{"compound": "monoclinic Ga₄InAgTe₈", "space_group": "No. 5", "method": "HSE06 hybrid DFT", "calculated electronic band gap [eV]": 0.94}
{"compound": "Rb2ZnGeS4", "space_group": "Fddd", "method": "r²SCAN+rVV10", "calculated electronic band gap [eV]": 3.27}
{"compound": "tetragonal Fe₂CaSi₂", "space_group": "No. 139", "system": "under uniaxial strain of -3% in the [001] direction", "method": "HSE06 hybrid DFT", "calculated electronic band gap [eV]": 0.00}
{"compound": "tetragonal Al₅Ti₄Ir", "space_group": "No. 123", "method": "HSE06 hybrid DFT", "calculated electronic band gap [eV]": 0.00}